DFT results

Q: What does GGA-PBEsol give for A15 Mo₃Ge?
A: The cell volume (8 atoms) is 117.8 Å³.

Q: What does r²SCAN give for PdPt2Zn4 (I4/mmm)?
A: The volume of the conventional unit cell is 216.2 Å³ and the number of atoms in the cell is 14.

Task: estimate the r²SCAN+D3(BJ) result for NbWS₃Se (Pm).
Answer: unit cell volume 115.5 Å³ and number of formula units Z 1

Task: estimate the r²SCAN+D3(BJ) result for Fr₂Ga₂P₂O (C2/m).
Answer: unit cell volume (Z = 2) 356.8 Å³

Q: What does r²SCAN give for AgAu₄PdSn₂ (Pmm2)?
A: The unit-cell volume is 149.2 Å³ and the number of atoms in the cell is 8.

Q: What does r²SCANh give for orthorhombic MgSiN2 (Pna21)?
A: The unit cell volume (Z = 4) is 168.5 Å³.

Q: What does GGA-PBEsol give for PNO (I212121)?
A: The volume of the conventional unit cell is 151.0 Å³ and the number of atoms in the cell is 12.

Q: What does r²SCAN+rVV10 give for La₂SeBr₂ (R3̄m)?
A: The unit cell volume (hexagonal axes, 15 atoms) is 475.7 Å³.

Q: What does r²SCAN give for Cu₅Sn₇ (I4mm)?
A: The unit-cell volume (24 atoms) is 487.0 Å³.

Task: estimate the r²SCAN result for Sn₆Si₅Ge (Cm).
Answer: unit cell volume 654.3 Å³ and number of formula units Z 2

Task: estimate the r²SCAN result for LuOsB2 (Pnma).
Answer: unit cell volume (16 atoms) 190.4 Å³

Task: estimate the r²SCAN result for Na₃LiTi₂Se₆ (C2/m).
Answer: volume of the unit cell 517.4 Å³ and number of atoms in the cell 24

Task: estimate the GGA-PBEsol result for Re2MoO9 (P-3m1).
Answer: cell volume V 161.2 Å³ and number of formula units Z 1

Task: estimate the MACE-MPA-0 (machine-learned potential) result for LaNi4Zn2 (I4/mmm).
Answer: cell volume V (Z = 2) 205.0 Å³ and volume per atom 14.64 Å³

Q: What does r²SCAN give for LiLaCd₂ (Fm3̄m)?
A: The cell volume (16 atoms) is 406.4 Å³.

Q: What does GGA-PBEsol give for YMg₂In₃ (Pmmm)?
A: The unit-cell volume (6 atoms) is 139.3 Å³.

Task: estimate the r²SCAN result for TiNbMoP3 (R3).
Answer: unit cell volume (hexagonal axes) 273.9 Å³, number of formula units Z 3 and volume per atom 15.22 Å³

Q: What does r²SCAN give for TaAlRu (Pmma)?
A: The unit cell volume (24 atoms) is 370.9 Å³ and the volume per atom is 15.45 Å³.

Task: estimate the DFT-LDA result for CdZn₃S₄ (Cm).
Answer: cell volume (16 atoms) 315.8 Å³

Q: What does HSE06+D3 give for RbBrCl₂ (P6₃/mmc)?
A: The unit cell volume (Z = 2) is 235.4 Å³ and the volume per atom is 29.42 Å³.

Task: estimate the rev-vdW-DF2 result for TaMoS₄ (Pmma).
Answer: unit cell volume 223.7 Å³ and number of atoms in the cell 12

Task: estimate the r²SCAN result for LiBa₂CuP₂ (P6̄m2).
Answer: unit-cell volume (6 atoms) 146.2 Å³ and volume per atom 24.36 Å³

Task: estimate the PET-OMat-S (machine-learned potential) result for RuSn₈ (P6̄2m).
Answer: volume of the conventional unit cell 236.0 Å³, number of formula units Z 1 and volume per atom 26.23 Å³

Q: What does MACE-MPA-0 (machine-learned potential) give for PbSc₂RuO₆ (R3)?
A: The cell volume (hexagonal axes) is 388.1 Å³, the number of formula units Z is 3 and the volume per atom is 12.94 Å³.